DFT results

r2SCAN+rVV10 run on NiB(110)/WO3(001) stack (remark: this method failed a lab check: work of separation) finished: ideal work of separation = 1.13 J/m^2
r2SCAN+rVV10 run on Pnma NiSi(111) on P63/mmc V2GaC(0001) finished: ideal work of separation = 4.88 J/m^2, shortest interatomic distance across the interface = 2.40 Å, V_CPD = -0.08 eV
r2SCAN+rVV10 run on ZnF2(101)/WS2(0001) stack finished: ideal work of separation = 0.338 J/m^2, shortest interatomic distance across the interface = 2.86 Å, interface dipole potential step ΔV = 0.444 eV
r2SCAN+rVV10 run on NiSb2(110)/KNdTe2(0001) stack (remark: this method failed a lab check: work of separation) finished: ideal work of separation = 0.422 J/m^2
r2SCAN+rVV10 run on tetragonal MoO2(101)/GeSb2Te4(0001) stack (remark: this method failed a lab check: work of separation) finished: ideal work of separation = 0.680 J/m^2
r2SCAN+rVV10 run on Cu(111) on a scheelite-structured HfGeO4(001) substrate (remark: this method failed a lab check: a work of adhesion's change between two substrates) finished: ideal work of separation = 0.73 J/m^2, work of adhesion (lesser of the work of separation and twice the metal surface energy) = 0.73 J/m^2, contact angle = 127 degrees
r2SCAN+rVV10 run on Fe2B(101)/PbS(110) stack (remark: this method failed a lab check: work of separation) finished: ideal work of separation = 1.47 J/m^2
r2SCAN+rVV10 run on ZnGeAs2(110)/AlAs(110) stack finished: ideal work of separation = 1.77 J/m^2, shortest interatomic distance across the interface = 2.43 Å, interface dipole potential step ΔV = 0.124 eV
r2SCAN+rVV10 run on Ce(001) on an α-MoB-structured WB(112) substrate finished: ideal work of separation = 3.47 J/m^2, work of adhesion (lesser of the work of separation and twice the metal surface energy) = 2.92 J/m^2, contact angle = 0 degrees, interfacial distance = 2.16 Å
r2SCAN+rVV10 run on Pd(100)/Cu(110) stack, coincidence cell 3 finished: ideal work of separation = 3.64 J/m^2, shortest interatomic distance across the interface = 2.39 Å, V_CPD = 0.645 eV
r2SCAN+rVV10 run on Na(110)/RuAl(110) stack finished: ideal work of separation = 1.45 J/m^2, shortest interatomic distance across the interface = 2.86 Å, V_CPD = -1.87 eV
r2SCAN+rVV10 run on Fm-3m Pd(100) on Fm-3m ScAs(100) finished: ideal work of separation = 3.32 J/m^2, shortest interatomic distance across the interface = 2.65 Å, V_CPD = 0.855 eV
r2SCAN+rVV10 run on LiZn(111)/Rb2SnCl6(111) stack (remark: this method failed a lab check: work of separation) finished: ideal work of separation = 1.47 J/m^2
r2SCAN+rVV10 run on P63/mmc Mg(10-11) on P21/c Mg3P2O8(011) (remark: this method failed a lab check: work of separation) finished: ideal work of separation = 0.54 J/m^2
r2SCAN+rVV10 run on SiO2(101) (P41212)/Si(111) stack finished: ideal work of separation = 2.54 J/m^2, shortest interatomic distance across the interface = 1.65 Å, interface dipole potential step ΔV = 2.44 eV
r2SCAN+rVV10 run on TaAs(001)/SiO2(001) (P41212) stack (remark: this method failed a lab check: work of separation) finished: ideal work of separation = 1.28 J/m^2
r2SCAN+rVV10 run on LaPd3(100)/cubic CdSe(110) stack, coincidence cell 2 (remark: this method failed a lab check: work of separation) finished: ideal work of separation = 1.60 J/m^2
r2SCAN+rVV10 run on Fm-3m TaC(100) on P63/mmc Nb2GaC(0001) finished: ideal work of separation = 4.03 J/m^2, shortest interatomic distance across the interface = 2.24 Å, V_CPD = -1.08 eV
r2SCAN+rVV10 run on V2AlC(0001)/Ta3N5(110) stack (remark: this method failed a lab check: work of separation) finished: ideal work of separation = 3.36 J/m^2
r2SCAN+rVV10 run on CuS2(110)/BiFeO3(11-20) stack (remark: this method failed a lab check: work of separation) finished: ideal work of separation = 1.12 J/m^2
r2SCAN+rVV10 run on NaBr(100)/tetragonal BaTiO3(100) stack finished: ideal work of separation = 1.05 J/m^2, shortest interatomic distance across the interface = 2.66 Å, interface dipole potential step ΔV = 0.573 eV
r2SCAN+rVV10 run on SrO(100)/NaNO3(10-14) stack finished: ideal work of separation = 0.345 J/m^2, shortest interatomic distance across the interface = 2.41 Å, interface dipole potential step ΔV = -0.0242 eV
r2SCAN+rVV10 run on Zr5Si3(10-10)/Al(110) stack finished: ideal work of separation = 3.20 J/m^2, shortest interatomic distance across the interface = 2.53 Å, V_CPD = -0.68 eV
r2SCAN+rVV10 run on Cmcm Hf3AlN(001) on Fm-3m Cu(111) finished: ideal work of separation = 3.32 J/m^2, shortest interatomic distance across the interface = 2.36 Å, V_CPD = -0.926 eV